rhombohedral YOF, diffusion of interstitial Li, q=+1 / hybrid DFT (HSE06) (remark: The lowest form's or the saddle's largest moves, in the smaller cell and then in HSE06, add up to over 0.8 Å, so HSE06's value is less sure) / E_mig within the (0 0 1) plane 1.91 eV
La5Si5I3 in C2/m, No. 12, I vacancy hopping, path: the easiest / r²SCAN+rVV10 on a learned potential's paths / Em 0.91 eV
Sc2O3 in Ia-3, Al migration by the vacancy mechanism, bixbyite, on Sc's site, paired with a vacancy of Sc, charge -3 / hybrid DFT (HSE06) / ΔEm for 3D migration 2.13 eV / max. ETS over solute jumps 2.06 eV
SiC, Cr migration by the interstitial mechanism, 4H, charge +1, unpaired electrons: 1 / RPA+ on HSE06's orbitals (remark: If the spin changes on the way, to 3 unpaired electrons, the barrier in r2SCAN could be as low as 3.01 eV; If the spin changes on the way, to 3 unpaired electrons, the barrier in HSE06 could be as low as 3.01 eV; If the spin changes on the way, to 5 unpaired electrons, the barrier in r2SCAN in the smaller cell could be as low as 3.12 eV; this method missed its lab check) / E_mig (within the (0 0 1) plane) 3.50 eV